According to a constant relaxation time in r2SCAN with spin-orbit coupling, ZnNdSbO (space group No. 129) (temperature: 600) has a Seebeck coefficient without doping at 600 K of -90 μV/K.